{"formula": "hexagonal close-packed Mg", "xc": "GGA-PBEsol", "cell volume V (2 atoms) [Å³]": 44.99}